Q: What does r²SCAN give for La2Rh4AuAs3 (space group P-4m2)?
A: The La 5d projected DOS at the Fermi level (states/eV per La atom) is 0.32, the La 4f projected DOS at the Fermi level (states/eV per La atom) is 0.062, the Rh 4d projected DOS at the Fermi level (states/eV per Rh atom) is 0.47, the Au 5d projected DOS at the Fermi level (states/eV per Au atom) is 0.093, the As 4s projected DOS at the Fermi level (states/eV per As atom) is 0.010 and the As 4p projected DOS at the Fermi level (states/eV per As atom) is 0.25.

Task: estimate the r²SCAN result for DyF6K2Na (space group I4/m).
Answer: m_n* parallel to the (001) plane 0.55 mₑ and electron effective mass along c 0.59 mₑ

Task: estimate the r²SCAN result for Sr2Pd6PTe (space group Pmmn).
Answer: Sr 4d projected DOS at the Fermi level (states/eV per Sr atom) 0.24, Pd 4d projected DOS at the Fermi level (states/eV per Pd atom) 0.22, P 3p projected DOS at the Fermi level (states/eV per P atom) 0.32, Te 5s projected DOS at the Fermi level (states/eV per Te atom) 0.023 and Te 5p projected DOS at the Fermi level (states/eV per Te atom) 0.35

Task: estimate the r²SCAN result for Al4Ca2CuGe2 (space group I4/mmm).
Answer: ħω_p (intraband, unscreened) 3.84 eV, lowest principal unscreened plasma frequency 2.62 eV, lowest plasmon energy 14.67 eV, α_s (opaque sample) 50 %, daylight transmission at 10 nm thickness 19 % and energy width ΔE of the hyperbolic window 0.00 eV

Task: estimate the r²SCAN result for BiGa2IrO8 (space group Cmmm).
Answer: Néel temperature 47 K, mean-field transition temperature T_MF 80 K, asymptotic Curie temperature -122 K, spin wave (SW) bandwidth W_SW 28 meV and spin-wave velocity along the fastest direction 13 km/s

Q: What does r2SCAN+U give for tetragonal nickel rhodite?
A: The Ni 3d orbital occupancy per atom is 8.2, the VBM-referenced center of mass of the occupied Ni 3d partial DOS is -4.36 eV, the Rh 4d orbital occupancy per atom is 7.3, the VBM-referenced center of mass of the occupied Rh 4d partial DOS is -2.40 eV, the O 2p orbital occupancy per atom is 5.0 and the VBM-referenced center of mass of the occupied O 2p partial DOS is -4.97 eV.

Task: estimate the r2SCAN+rVV10 result for C10H11AuIN3 (space group P-1).
Answer: average Bader volume of Au 29.0 Å3, average Bader volume of C 10.0 Å3, average Bader volume of N 12.6 Å3, average Bader volume of H 6.5 Å3 and average Bader volume of I 46.4 Å3

Q: What does r²SCAN give for Co3Pd2 (space group P4/mmm)?
A: The magnetic moment per atom is 1.31 μ_B/atom.

Q: What does r²SCAN give for Ga4Hg3Sr2Zn (space group P-4m2)?
A: The V/N is 22.8 Å^3/atom.

Q: What does r²SCAN give for NaCeSiS4 (space group P21/m)?
A: The Si–S nearest-neighbor distance is 2.09 angstrom, the Ce–S nearest-neighbor distance is 2.83 angstrom and the Na–S nearest-neighbor distance is 2.93 angstrom.

Q: What does r2SCAN shifted to the HSE06 gap give for Li4HfS4 (space group C2/m)?
A: The refractive index extrapolated to infinite wavelength is 2.23, the high-frequency dielectric constant is 4.95, the index of refraction at 589 nm is 2.38, the long-wavelength refractive-index anisotropy is 0.116, the double refraction for 589 nm light is 0.206 and the photon energy at which the direct absorption coefficient reaches 1 μm⁻¹ is 2.37 eV.

Q: What does RPA+ on HSE06's orbitals give for interstitial manganese (Mn_i) diffusion in zinc-blende boron monoarsenide (+1 charge state, unpaired electrons: 4) (remark: this method missed its lab check)?
A: The E_mig for diffusion in three dimensions is 1.56 eV.